Simulation summary

When Al₆LaNd [P-6m2, hexagonal] is calculated with DFT-r2SCAN, the conventional cell volume is 174.3 Å³ and the number of atoms in the cell is 8.
We ran PET-OMAD-S (machine-learned potential) on Ag₃CuNb₈ [I4mm, tetragonal] and found that its unit cell volume is 406.1 Å³ and its number of formula units Z is 2.
We ran SOGGA11 on GeHf₂SiY₂ [P4mm, tetragonal] and found that its volume of the conventional unit cell (6 atoms) is 142.4 Å³.
We ran DFT-r2SCAN on BiCsO₃ [P-31c, trigonal] and found that its cell volume V is 406.2 Å³ and its number of atoms in the cell is 20.
When EuGa₃La₂ [P4/mmm, tetragonal] is calculated with DFT-HSE06, the unit-cell volume (6 atoms) is 163.3 Å³.
We ran DFT-r2SCAN on F₆KRb₂Rh [Fm-3m, cubic] and found that its cell volume V is 705.6 Å³ and its number of atoms in the cell is 40.
When Hf₃Ra₄S₁₀ [I4/mmm, tetragonal] is calculated with r2SCAN+rVV10, the unit cell volume is 897.9 Å³ and the number of atoms in the cell is 34.
When BrClI [P-1, triclinic] is calculated with rev-vdW-DF2, the unit cell volume is 205.4 Å³ and the number of atoms in the cell is 6.
We ran PET-MAD-S 1.6 (machine-learned potential) on Ga₂InP₃ [P3m1, trigonal] and found that its volume of the unit cell is 132.2 Å³ and its number of formula units Z is 1.
We ran DFT-PBEsol on BaSSeTe [Pmm2, orthorhombic] and found that its unit cell volume (4 atoms) is 115.8 Å³ and its volume per atom is 28.94 Å³.
We ran DFT-PBEsol on rock-salt LiCl [Fm-3m] and found that its cell volume (Z = 4) is 129.6 Å³.
When Al₃Cu₃S₅Se [P31m, trigonal] is calculated with DFT-r2SCAN, the unit cell volume is 228.4 Å³ and the number of formula units Z is 1.
When Nb₈Sn [Fmmm, orthorhombic] is calculated with SevenNet-l3i5 (machine-learned potential), the volume of the unit cell (Z = 4) is 672.3 Å³.
When CdScSn [P-62m, hexagonal] is calculated with DFT-PBE, the unit cell volume is 214.9 Å³ and the number of atoms in the cell is 9.
We ran DFT-r2SCAN on BrN₃Sb₁₂ScZr₁₉ [P312, trigonal] and found that its volume of the unit cell is 740.2 Å³, its number of formula units Z is 1 and its volume per atom is 20.56 Å³.
We ran vdW-DF2 on GeSbSn [P-3m1, trigonal] and found that its unit cell volume is 233.9 Å³, its number of formula units Z is 2 and its volume per atom is 38.99 Å³.